Calculated properties

Formula; Space group; Functional; Result
CePtAl; Pnma; r²SCAN; "electrons per atom (filled shells, Al 3p) 2.0; band centre from the Fermi level (filled shells, Al 3p) -2.84 eV"
Yb4Zr3O12; P1; r²SCAN; "electrons per atom (filled shells, Yb 5d) 1.1; band centre from the valence band top (filled shells, Yb 5d) -3.25 eV; electrons per atom (filled shells, Yb 4f) 13.1; band centre from the valence band top (filled shells, Yb 4f) -1.29 eV; electrons per atom (filled shells, Zr 4d) 1.7; band centre from the valence band top (filled shells, Zr 4d) -3.65 eV"
Ti2WAl; P4/mmm; r²SCAN; "electrons per atom (filled shells, Ti 3d) 2.9; band centre from the Fermi level (filled shells, Ti 3d) -1.60 eV; electrons per atom (filled shells, W 5d) 5.1; band centre from the Fermi level (filled shells, W 5d) -1.82 eV; electrons per atom (filled shells, Al 3p) 2.5; band centre from the Fermi level (filled shells, Al 3p) -2.56 eV"
YMnRuP2; I-4m2; r²SCAN; "electrons per atom (filled shells, Y 4d) 2.3; band centre from the Fermi level (filled shells, Y 4d) -3.62 eV; electrons per atom (filled shells, Mn 3d) 5.8; band centre from the Fermi level (filled shells, Mn 3d) -3.19 eV; electrons per atom (filled shells, Ru 4d) 7.5; band centre from the Fermi level (filled shells, Ru 4d) -3.27 eV"
Bi2ZnO4; C2/m; r²SCAN; "electrons per atom (filled shells, Bi 6s) 1.7; band centre from the valence band top (filled shells, Bi 6s) -8.62 eV; electrons per atom (filled shells, Bi 6p) 1.5; band centre from the valence band top (filled shells, Bi 6p) -3.60 eV; electrons per atom (filled shells, Zn 3d) 9.9; band centre from the valence band top (filled shells, Zn 3d) -4.92 eV"
Gd6C3Cl5; C2/m; r²SCAN; "electrons per atom (filled shells, Cl 3p) 5.4; band centre from the Fermi level (filled shells, Cl 3p) -5.58 eV"
PbAl2GeO6; C2/c; r²SCAN; "electrons per atom (filled shells, Pb 6s) 1.9; band centre from the valence band top (filled shells, Pb 6s) -5.13 eV; electrons per atom (filled shells, Pb 6p) 0.8; band centre from the valence band top (filled shells, Pb 6p) -2.63 eV; electrons per atom (filled shells, Al 3p) 0.7; band centre from the valence band top (filled shells, Al 3p) -3.49 eV"
V3S2; I4/mmm; r2SCAN+rVV10; "electrons per atom (filled shells, V 3d) 3.9; band centre from the Fermi level (filled shells, V 3d) -2.16 eV; electrons per atom (filled shells, S 3p) 4.5; band centre from the Fermi level (filled shells, S 3p) -5.01 eV"
Hf3GaCN; P-3m1; r²SCAN; "electrons per atom (filled shells, Hf 5d) 2.7; band centre from the Fermi level (filled shells, Hf 5d) -3.39 eV; electrons per atom (filled shells, Ga 4s) 1.2; band centre from the Fermi level (filled shells, Ga 4s) -6.21 eV; electrons per atom (filled shells, Ga 4p) 2.2; band centre from the Fermi level (filled shells, Ga 4p) -2.50 eV"
Y8CuTe4Se3; R-3m; r2SCAN+rVV10; "electrons per atom (filled shells, Te 5p) 4.6; band centre from the Fermi level (filled shells, Te 5p) -4.17 eV; electrons per atom (filled shells, Se 4p) 4.6; band centre from the Fermi level (filled shells, Se 4p) -5.12 eV"
B1 YS; -; r²SCAN; "electrons per atom (filled shells, Y 4d) 2.2; electrons per atom (filled shells, S 3p) 4.6; band centre from the Fermi level (filled shells, S 3p) -5.61 eV"
Sc6Ti7Ni16; Fm-3m; r²SCAN; "electrons per atom (filled shells, Sc 3d) 1.8; band centre from the Fermi level (filled shells, Sc 3d) -1.80 eV; electrons per atom (filled shells, Ti 3d) 3.0; band centre from the Fermi level (filled shells, Ti 3d) -2.21 eV; electrons per atom (filled shells, Ni 3d) 8.8; band centre from the Fermi level (filled shells, Ni 3d) -2.25 eV"
La2Cu3InGe4; P-4m2; r²SCAN; "electrons per atom (filled shells, La 5d) 2.2; band centre from the Fermi level (filled shells, La 5d) -3.03 eV; electrons per atom (filled shells, La 4f) 0.2; band centre from the Fermi level (filled shells, La 4f) -1.88 eV; electrons per atom (filled shells, Cu 3d) 9.7; band centre from the Fermi level (filled shells, Cu 3d) -3.59 eV"
Ta2PdSe6; C2/m; r2SCAN+rVV10; "electrons per atom (filled shells, Pd 4d) 9.0; band centre from the Fermi level (filled shells, Pd 4d) -3.32 eV; electrons per atom (filled shells, Ta 5d) 3.7; electrons per atom (filled shells, Se 4p) 4.3; band centre from the Fermi level (filled shells, Se 4p) -3.37 eV"
Sr3Ce2ThAs6; C2/m; r2SCAN+rVV10; "electrons per atom (filled shells, As 4s) 1.6; band centre from the valence band top (filled shells, As 4s) -9.28 eV; electrons per atom (filled shells, As 4p) 4.1; band centre from the valence band top (filled shells, As 4p) -1.24 eV"
Ag2BiO3; Pnna; r²SCAN; "electrons per atom (filled shells, Ag 4d) 9.8; band centre from the Fermi level (filled shells, Ag 4d) -3.19 eV; electrons per atom (filled shells, Bi 6s) 1.5; band centre from the Fermi level (filled shells, Bi 6s) -9.24 eV; electrons per atom (filled shells, Bi 6p) 1.2; band centre from the Fermi level (filled shells, Bi 6p) -5.11 eV"
Sr3BiS4; I4/mmm; r2SCAN+rVV10; "electrons per atom (filled shells, Bi 6s) 2.0; band centre from the Fermi level (filled shells, Bi 6s) -11.60 eV; electrons per atom (filled shells, Bi 6p) 2.6; electrons per atom (filled shells, S 3p) 5.2; band centre from the Fermi level (filled shells, S 3p) -4.05 eV"
Ba3Pd2Au2Ge4; Immm; r²SCAN; "electrons per atom (filled shells, Ge 4s) 1.6; band centre from the Fermi level (filled shells, Ge 4s) -8.48 eV; electrons per atom (filled shells, Ge 4p) 3.3; band centre from the Fermi level (filled shells, Ge 4p) -2.60 eV"
Ag6Zn2Ga; C2/c; r²SCAN; "electrons per atom (filled shells, Ga 4p) 2.7; band centre from the Fermi level (filled shells, Ga 4p) -3.44 eV"
C4H10TeS2Br4; P1; r2SCAN+rVV10; "electrons per atom (filled shells, S 3p) 4.0; electrons per atom (filled shells, Br 4p) 5.4; band centre from the valence band top (filled shells, Br 4p) -1.60 eV"
La2Ir4SnSb3; P-4m2; r²SCAN; "electrons per atom (filled shells, Sb 5p) 3.3; band centre from the Fermi level (filled shells, Sb 5p) -4.43 eV"
Pt6ZnBi; P4/mmm; r²SCAN; "electrons per atom (filled shells, Pt 5d) 9.0; band centre from the Fermi level (filled shells, Pt 5d) -3.28 eV; electrons per atom (filled shells, Zn 3d) 10; band centre from the Fermi level (filled shells, Zn 3d) -7.17 eV; electrons per atom (filled shells, Bi 6s) 1.8; band centre from the Fermi level (filled shells, Bi 6s) -11.30 eV"
ScIrGa4Al; P4/mmm; r²SCAN; "electrons per atom (filled shells, Ga 4p) 2.1; band centre from the Fermi level (filled shells, Ga 4p) -4.05 eV; electrons per atom (filled shells, Al 3p) 2.1; band centre from the Fermi level (filled shells, Al 3p) -3.83 eV"
FrRb2Br3; P-3m1; r2SCAN+rVV10; "electrons per atom (filled shells, Rb 4p) 6.0; band centre from the valence band top (filled shells, Rb 4p) -8.71 eV; electrons per atom (filled shells, Br 4p) 5.8; band centre from the valence band top (filled shells, Br 4p) -0.35 eV"
BaCa2CuF8; P-1; r2SCAN+U; "electrons per atom (filled shells, Ba 5p) 5.9; band centre from the valence band top (filled shells, Ba 5p) -8.73 eV; electrons per atom (filled shells, Cu 3d) 9.1; band centre from the valence band top (filled shells, Cu 3d) -2.34 eV; electrons per atom (filled shells, F 2p) 5.8; band centre from the valence band top (filled shells, F 2p) -1.70 eV"
TiFeCoNi; Pmmm; r²SCAN; "electrons per atom (filled shells, Ni 3d) 8.8; band centre from the Fermi level (filled shells, Ni 3d) -2.33 eV"
Ca2Ir4ZnAs3; P-4m2; r²SCAN; "electrons per atom (filled shells, Ir 5d) 8.2; band centre from the Fermi level (filled shells, Ir 5d) -3.05 eV; electrons per atom (filled shells, Zn 3d) 10; band centre from the Fermi level (filled shells, Zn 3d) -7.52 eV; electrons per atom (filled shells, As 4s) 1.6; band centre from the Fermi level (filled shells, As 4s) -12.49 eV"
LaNbPO; P4/nmm; r²SCAN; "electrons per atom (filled shells, La 5d) 1.4; band centre from the Fermi level (filled shells, La 5d) -3.93 eV; electrons per atom (filled shells, La 4f) 0.2; band centre from the Fermi level (filled shells, La 4f) -3.13 eV; electrons per atom (filled shells, Nb 4d) 4.3; band centre from the Fermi level (filled shells, Nb 4d) -2.27 eV"
Cr4ZnGaC2; P-6m2; r²SCAN; "electrons per atom (filled shells, Cr 3d) 5.0; band centre from the Fermi level (filled shells, Cr 3d) -2.48 eV; electrons per atom (filled shells, Zn 3d) 10; band centre from the Fermi level (filled shells, Zn 3d) -7.05 eV; electrons per atom (filled shells, Ga 4s) 1.1; band centre from the Fermi level (filled shells, Ga 4s) -6.44 eV"
Mg5Ni3; C2/c; r²SCAN; "electrons per atom (filled shells, Ni 3d) 9.2; band centre from the Fermi level (filled shells, Ni 3d) -1.40 eV"
ZrPt9Al2; P4/mmm; r²SCAN; "electrons per atom (filled shells, Zr 4d) 2.9; band centre from the Fermi level (filled shells, Zr 4d) -3.74 eV; electrons per atom (filled shells, Pt 5d) 8.9; band centre from the Fermi level (filled shells, Pt 5d) -3.61 eV; electrons per atom (filled shells, Al 3p) 2.1; band centre from the Fermi level (filled shells, Al 3p) -5.04 eV"
LaPd4Zn8; I4/mmm; r²SCAN; "electrons per atom (filled shells, Zn 3d) 10; band centre from the Fermi level (filled shells, Zn 3d) -7.49 eV"